Calculated properties

Zn2RhF8 (space group C2/m) by r²SCAN → cell volume per atom 12.0 Å³ per atom
bilayer Zr3Te2 by r²SCAN+rVV10 → normal stiffness 56.3 GPa/nm, shear stiffness 28.3 GPa/nm, interlayer gap between outermost atomic planes 3.04 Å
rhombohedral Cr1 O6 Sc3 (space group R3̄) by PBE+D3 (remark: the highest polar mode's) → frequency of the q = 0 transverse optical mode 616 1/cm
chalcopyrite BeSiAs₂, Al substitutional on Be by HSE → (0/1+) level relative to the valence band maximum 1.62 eV, (0/1+) level's depth below the conduction band minimum 0.04 eV
PbFCl-type LaSF, holes by HSE06 with spin–orbit coupling → Seebeck coefficient at 300 K and a carrier concentration of 1e+18 cm⁻³ 591 uV/K, Seebeck coefficient at 300 K and a carrier concentration of 1e+19 cm⁻³ 394 uV/K, Seebeck coefficient at 300 K and a carrier concentration of 1e+20 cm⁻³ 205 uV/K, Seebeck coefficient at 300 K and a carrier concentration of 1e+21 cm⁻³ 75 uV/K
tetragonal Ag1 Al1 Hg2 Te4 (space group I4̄2m) by r²SCAN+rVV10 (remark: without LO-TO splitting) → highest Γ-point phonon frequency 301 1/cm
K2Ge(IO3)6 (space group R-3) by r²SCAN → enthalpy of formation -0.72 eV per atom
cubic O6 Ra2 Se1 Zn1 (space group Fm3̄m) by HISS → lowest Γ-point phonon frequency excluding acoustic modes (imaginary reported as negative) 65.67 1/cm
monoclinic In1 N4 Sc2 Y1 (space group C2/m), neutral N vacancy defect (next to 1 In, 4 Sc and 1 Y), 32-atom cell, from the pure elements by optB88-vdW (remark: doubtful: it includes the strain energy of another functional's geometry) → defect formation enthalpy ΔH_f 3.58 eV
rhombohedral In1 N7 Sc6 (space group R3̄) by PET-OMat-S (machine-learned potential) → enthalpy of formation -1.64 eV per atom
tetragonal Ga1 Ni5 P1 (space group P4/mmm) by GGA-PBEsol → enthalpy of formation -0.50 eV per atom
monoclinic N3 O9 Yb1 (space group P2₁/c) by r²SCAN+rVV10 → Yb 5d PDOS per atom integrated over occupied states 1.2, ytterbium 5d band centre (filled states only, valence band top at zero) -5.22 eV, Yb 4f PDOS per atom integrated over occupied states 13.1, ytterbium 4f band centre (filled states only, valence band top at zero) -1.44 eV, N 2p PDOS per atom integrated over occupied states 1.8, nitrogen 2p band centre (filled states only, valence band top at zero) -7.76 eV
cubic V (space group Im3̄m), (100) surface plane by r²SCAN → γ_surf 2.60 J m-2 [measured: V (bcc, Im-3m): mean surface energy = 2.5 J/m²]
monoclinic As2 Ca3 La3 P1 S3 (space group Cm) by LDA (remark: doubtful) → electron effective mass m* 0.28 m0
monoclinic Ag5 F8 Rb1 (space group C2/m) by r²SCAN → average Bader charge of Rb 0.92 e, average Bader charge of Ag 0.95 e, average Bader charge of F -0.71 e
monoclinic Bi1 Sb7 Te12 (space group C2/m) by r²SCAN+rVV10 → vibrational free energy at 50 K 14 meV per atom, vibrational free energy at 100 K 5 meV per atom, vibrational free energy at 200 K -28 meV per atom, vibrational free energy at 298 K -73 meV per atom, vibrational free energy at 600 K -256 meV per atom, vibrational free energy at 1000 K -560 meV per atom
cubic Co1 P1 Pt1 (space group F4̄3m) by r²SCAN → magnetic moment per atom 0.00 μ_B/atom
LaPd4P2 (space group P42/mnm), As substituting for P, 1 in 8 by HSE → substitution energy E_sub 0.19 eV
monoclinic As1 P1 Sc4 Se2 (space group P2/m) by r²SCAN → CIELAB lightness L* 60, colour parameter a* -1, CIELAB b* -6, C* value in CIELAB color space 6
tetragonal Fe1 Sc2 Zn1 (space group P4/mmm) by r²SCAN with spin–orbit coupling → Fe orbital moment for magnetization along the a axis 0.055 μB
orthorhombic Sr2Si (space group Pnma), interstitial Sr, in the growth that favours it most by r²SCAN with HSE06 band edges → formation energy (E_F = E_g/2) 1.89 eV
tetragonal Fe2 Pd9 Sb1 (space group P4/mmm) by r²SCAN → enthalpy of formation -0.22 eV per atom
orthorhombic ZnGeN2 (space group Pna21) by r²SCAN shifted to the HSE06 gap → lowest photon energy with direct absorption coefficient α_dir ≥ 1 μm⁻¹ 3.31 eV, computed absorption onset relative to the band gap 0.06 eV, lowest photon energy with direct absorption coefficient α_dir ≥ 10 μm⁻¹ 4.34 eV, direct optical absorption coefficient α at λ = 589 nm 0.00 per μm, ideal solar cell efficiency for a 0.5 μm thick absorber with direct absorption only 2.2 %
ZrSeS on WS2 by r²SCAN+rVV10 → binding energy E_b 15.65 meV/Å², interlayer distance d 3.355 Å, interface dipole barrier 0.069 eV